Crystal	Space group	Method	Remark	Result
Cs$_2$CdSn$_3$Se$_8$	P2$_1$2$_1$2$_1$, orthorhombic	DFT-r2SCAN	-	cell volume V 1987 Å³; number of atoms in the cell 56
In$_3$Ge$_2$	R$\bar{3}$m, rhombohedral	optB88-vdW	-	volume of the unit cell (hexagonal axes) 381.2 Å³; number of formula units Z 3
TaNbP$_2$	Imm2, orthorhombic	DFT-PBE	-	unit cell volume 127.6 Å³; number of atoms in the cell 8
Y$_3$Te$_2$Se	P$\bar{3}$m1, trigonal	MS1	-	unit cell volume (Z = 1) 164.7 Å³; volume per atom 27.45 Å³
W$_3$Mo$_4$Mn	Im$\bar{3}$m, cubic	DFT-r2SCAN	-	volume of the unit cell 247.5 Å³; number of atoms in the cell 16
Au$_4$Cu$_2$Li$_2$Zn	C2/m, monoclinic	r2SCAN+SOC	-	cell volume (Z = 2) 264.7 Å³
K2LaCl5	Pnma	r2SCAN+rVV10	-	volume of the conventional unit cell 876.8 Å³; number of atoms in the cell 32
Hf$_4$CoCuP$_2$	Pm, monoclinic	DFT-r2SCAN	-	volume of the unit cell 130.0 Å³; number of atoms in the cell 8; volume per atom 16.25 Å³
LaGaTe2	R-3m	r2SCAN+rVV10	-	volume of the unit cell (hexagonal axes) 406.7 Å³; number of atoms in the cell 12
MnPt	P4/mmm, tetragonal	PET-OMATPES (a learned potential that was trained on r2SCAN), at its own relaxed structure and not DFT's	-	volume of the conventional unit cell 30.06 Å³; number of formula units Z 1; volume per atom 15.03 Å³
SrZrSb2	R-3m	DFT-r2SCAN	-	unit cell volume (hexagonal axes) 365.7 Å³; number of formula units Z 3
Pd$_3$Zn	R$\bar{3}$m, rhombohedral	PET-MAD-S 1.6 (machine-learned potential)	-	unit cell volume (hexagonal axes, Z = 3) 172.7 Å³
inverse Heusler Mn$_2$NiGa	F$\bar{4}$3m, cubic	r2SCAN-L	-	unit-cell volume 209.3 Å³; number of atoms in the cell 16
SrFe$_2$ZrO$_6$	R32, rhombohedral	DFT-PBEsol	-	conventional cell volume (hexagonal axes) 318.3 Å³; number of formula units Z 3
IrRu$_3$O$_8$	Cmmm, orthorhombic	DFT-PBE	-	cell volume (24 atoms) 257.3 Å³
ZnSnP$_2$	Aem2, orthorhombic	PET-OMat-S (machine-learned potential)	-	volume of the unit cell 744.9 Å³; number of formula units Z 8
MnAu$_2$Al	Pmmm, orthorhombic	MACE-MPA-0 (machine-learned potential)	doubtful: it relaxed to a cell whose proportions differ from the given one's by over 8%	cell volume (4 atoms) 65.62 Å³
TaMo$_5$	C2/m, monoclinic	DFT-PBEsol	-	volume of the unit cell (12 atoms) 188.0 Å³
CoTeI	Pmmn	DFT (LDA)	-	cell volume V (6 atoms) 150.2 Å³
Hf$_3$Ru$_2$Ni	P4/mmm, tetragonal	DFT-HSE06	-	unit-cell volume 99.37 Å³; number of atoms in the cell 6
Au$_7$Al$_3$	C2/m, monoclinic	PET-MAD-S 1.6 (machine-learned potential)	-	unit-cell volume 346.6 Å³; number of formula units Z 2; volume per atom 17.33 Å³
BaPdAgZn	R3m, rhombohedral	r2SCAN+D3(BJ)-ATM	-	cell volume (hexagonal axes) 293.0 Å³; number of atoms in the cell 12; volume per atom 24.42 Å³
Fe$_2$(SO$_4$)$_3$	P2$_1$/c, monoclinic	r2SCAN+U	-	unit-cell volume (68 atoms) 835.0 Å³; volume per atom 12.28 Å³
AuBiTe2	P3m1	MACE-MPA-0 (machine-learned potential)	-	unit-cell volume 152.0 Å³; number of atoms in the cell 4
Rb$_2$CuP$_3$S$_9$	P1, triclinic	HSEsol	-	unit cell volume (15 atoms) 450.5 Å³
Mn$_4$S$_3$Se	Cm, monoclinic	DFT-r2SCAN	not the ground state	volume of the unit cell 373.2 Å³; number of formula units Z 2
Ir$_3$Sn$_4$I$_2$	P$\bar{3}$m1, trigonal	DFT-r2SCAN	-	unit cell volume (Z = 1) 234.2 Å³
BiScO$_3$	Pnma, orthorhombic	r2SCANh	-	conventional cell volume (Z = 4) 259.8 Å³
LiUS2	R-3m	DFT-r2SCAN	-	unit cell volume (hexagonal axes, Z = 3) 252.4 Å³
Mn2Al3Si3O11(OH)3	P21/m	vdW-DF-cx	-	conventional cell volume 456.0 Å³; number of atoms in the cell 50
Pt$_6$Cu$_5$Ge	Cmmm, orthorhombic	DFT-r2SCAN	-	unit cell volume 327.1 Å³; number of atoms in the cell 24; volume per atom 13.63 Å³
YbHg2	P6/mmm	DFT-r2SCAN	-	unit cell volume 72.93 Å³; number of formula units Z 1